DFT results

formula	space group	functional	result
CaO	P63/mmc	r2SCAN	average frequency weighted by the Ca partial VDOS 245 cm^-1; average frequency weighted by the O partial VDOS 358 cm^-1
MnSrSbO₆	No. 149	r²SCAN+U	first moment of the normalized phonon density of states 346 cm^-1; Debye temperature from the mean phonon frequency 664 K; largest phonon DOS gap 53 cm^-1; ZPE 64.4 meV/atom; isochoric specific heat capacity (298 K) 0.480 J/g·K
IrRu₃O₈	No. 71	r2SCAN	first moment of the normalized phonon density of states 425 cm^-1; Debye temperature from the mean phonon frequency 815 K; largest phonon DOS gap 47 cm^-1; ZPE 79.0 meV/atom; isochoric specific heat capacity (298 K) 0.336 J/g·K
TeO₃	No. 182	r2SCAN	average frequency weighted by the Te partial VDOS 253 cm^-1; average frequency weighted by the O partial VDOS 473 cm^-1
GaScO₃	No. 148	r2SCAN	average frequency weighted by the Sc partial VDOS 293 cm^-1; average frequency weighted by the Ga partial VDOS 225 cm^-1; average frequency weighted by the O partial VDOS 446 cm^-1
MnZnMgO₄	No. 74	r²SCAN+U	average frequency weighted by the Mg partial VDOS 370 cm^-1; average frequency weighted by the Zn partial VDOS 186 cm^-1; average frequency weighted by the Mn partial VDOS 341 cm^-1; average frequency weighted by the O partial VDOS 482 cm^-1
V9S8	P1	r2SCAN	first moment of the normalized phonon density of states 249 cm^-1; Debye temperature from the mean phonon frequency 479 K; largest phonon DOS gap 12 cm^-1; ZPE 46.4 meV/atom; isochoric specific heat capacity (298 K) 0.521 J/g·K
ZnMg₆CaO₈	No. 123	r2SCAN	average frequency weighted by the Ca partial VDOS 326 cm^-1; average frequency weighted by the Mg partial VDOS 320 cm^-1; average frequency weighted by the Zn partial VDOS 166 cm^-1; average frequency weighted by the O partial VDOS 411 cm^-1
IrGeP	Pmn21	r2SCAN	average frequency weighted by the Ir partial VDOS 154 cm^-1; average frequency weighted by the Ge partial VDOS 202 cm^-1; average frequency weighted by the P partial VDOS 360 cm^-1
SnBaTeO₆	No. 163	r2SCAN	average frequency weighted by the Ba partial VDOS 92 cm^-1; average frequency weighted by the Sn partial VDOS 210 cm^-1; average frequency weighted by the Te partial VDOS 255 cm^-1; average frequency weighted by the O partial VDOS 453 cm^-1
Ni₃Ag₄Sb₂O₁₀	No. 12	r²SCAN+U	average frequency weighted by the Ag partial VDOS 113 cm^-1; average frequency weighted by the Ni partial VDOS 232 cm^-1; average frequency weighted by the Sb partial VDOS 236 cm^-1; average frequency weighted by the O partial VDOS 467 cm^-1
Ba4ZrAs4	P42/nmc	r²SCAN+rVV10	average frequency weighted by the Ba partial VDOS 77 cm^-1; average frequency weighted by the Zr partial VDOS 185 cm^-1; average frequency weighted by the As partial VDOS 126 cm^-1
BaSr2CrO5	I4/mcm	r²SCAN+U	average frequency weighted by the Ba partial VDOS 96 cm^-1; average frequency weighted by the Sr partial VDOS 138 cm^-1; average frequency weighted by the Cr partial VDOS 346 cm^-1; average frequency weighted by the O partial VDOS 347 cm^-1
Sc4InN3	P63/mmc	r2SCAN	average frequency weighted by the Sc partial VDOS 271 cm^-1; average frequency weighted by the In partial VDOS 103 cm^-1; average frequency weighted by the N partial VDOS 469 cm^-1
CrFeMgO₄	No. 91	r²SCAN+U	average frequency weighted by the Mg partial VDOS 350 cm^-1; average frequency weighted by the Fe partial VDOS 270 cm^-1; average frequency weighted by the Cr partial VDOS 325 cm^-1; average frequency weighted by the O partial VDOS 470 cm^-1
IrSr₃LiO₆	No. 15	r2SCAN	average frequency weighted by the Li partial VDOS 276 cm^-1; average frequency weighted by the Sr partial VDOS 147 cm^-1; average frequency weighted by the Ir partial VDOS 195 cm^-1; average frequency weighted by the O partial VDOS 388 cm^-1
AgYBaSe₂S	No. 63	r²SCAN+rVV10	average frequency weighted by the Ag partial VDOS 92 cm^-1; average frequency weighted by the Ba partial VDOS 83 cm^-1; average frequency weighted by the Y partial VDOS 136 cm^-1; average frequency weighted by the Se partial VDOS 132 cm^-1; average frequency weighted by the S partial VDOS 233 cm^-1
Sc₅Ge₃	No. 193	r2SCAN	average frequency weighted by the Sc partial VDOS 197 cm^-1; average frequency weighted by the Ge partial VDOS 159 cm^-1
CuAg₂SbSe₄	No. 121	r²SCAN+rVV10	first moment of the normalized phonon density of states 120 cm^-1; Debye temperature from the mean phonon frequency 230 K; largest phonon DOS gap 12 cm^-1; ZPE 22.3 meV/atom; isochoric specific heat capacity (298 K) 0.269 J/g·K
Er₆CsCI₁₂	No. 148	r²SCAN+rVV10	average frequency weighted by the Cs partial VDOS 39 cm^-1; average frequency weighted by the Er partial VDOS 104 cm^-1; average frequency weighted by the C partial VDOS 268 cm^-1; average frequency weighted by the I partial VDOS 83 cm^-1
In₃Y₉N₂	No. 164	r2SCAN	average frequency weighted by the Y partial VDOS 128 cm^-1; average frequency weighted by the In partial VDOS 97 cm^-1; average frequency weighted by the N partial VDOS 366 cm^-1
SnCrPtO₆	No. 102	r2SCAN	average frequency weighted by the Pt partial VDOS 206 cm^-1; average frequency weighted by the Cr partial VDOS 320 cm^-1; average frequency weighted by the Sn partial VDOS 207 cm^-1; average frequency weighted by the O partial VDOS 483 cm^-1
LiY2Ti2O5S2	Immm	r2SCAN	average frequency weighted by the Li partial VDOS 361 cm^-1; average frequency weighted by the Y partial VDOS 152 cm^-1; average frequency weighted by the Ti partial VDOS 308 cm^-1; average frequency weighted by the O partial VDOS 399 cm^-1; average frequency weighted by the S partial VDOS 238 cm^-1
GdAlO3	R-3c	r2SCAN	average frequency weighted by the Gd partial VDOS 126 cm^-1; average frequency weighted by the Al partial VDOS 443 cm^-1; average frequency weighted by the O partial VDOS 457 cm^-1
Cr₂N	No. 162	r2SCAN	average frequency weighted by the Cr partial VDOS 250 cm^-1; average frequency weighted by the N partial VDOS 522 cm^-1
WIrO₆	No. 14	r2SCAN	first moment of the normalized phonon density of states 393 cm^-1; Debye temperature from the mean phonon frequency 753 K; largest phonon DOS gap 162 cm^-1; ZPE 73.0 meV/atom; isochoric specific heat capacity (298 K) 0.310 J/g·K
TaInMg₂O₆	No. 146	r2SCAN	average frequency weighted by the Mg partial VDOS 325 cm^-1; average frequency weighted by the In partial VDOS 175 cm^-1; average frequency weighted by the Ta partial VDOS 179 cm^-1; average frequency weighted by the O partial VDOS 452 cm^-1
VBi₄Te₇	No. 164	r²SCAN+rVV10	average frequency weighted by the Bi partial VDOS 70 cm^-1; average frequency weighted by the V partial VDOS 161 cm^-1; average frequency weighted by the Te partial VDOS 93 cm^-1
MnBaP₂S₈	No. 147	r2SCAN	first moment of the normalized phonon density of states 241 cm^-1; Debye temperature from the mean phonon frequency 462 K; largest phonon DOS gap 75 cm^-1; ZPE 44.8 meV/atom; isochoric specific heat capacity (298 K) 0.510 J/g·K
PtMg₂Sr	No. 63	r2SCAN	average frequency weighted by the Sr partial VDOS 98 cm^-1; average frequency weighted by the Mg partial VDOS 210 cm^-1; average frequency weighted by the Pt partial VDOS 75 cm^-1
MoZnBa₂O₆	No. 225	r2SCAN	average frequency weighted by the Ba partial VDOS 108 cm^-1; average frequency weighted by the Zn partial VDOS 153 cm^-1; average frequency weighted by the Mo partial VDOS 270 cm^-1; average frequency weighted by the O partial VDOS 388 cm^-1
PbO	No. 31	r²SCAN+rVV10	average frequency weighted by the Pb partial VDOS 88 cm^-1; average frequency weighted by the O partial VDOS 321 cm^-1